Crystal & Symmetry & Theory & E$_{m}$ (Cu_i, lowest-barrier path) [eV] \\
\hline
Gd$_{2}$TiO$_{5}$ & #62 & r2SCAN (on a learned potential's structures, which DFT didn't relax again where its forces were small, with any size correction from that potential's own relaxations) & 0.209 \\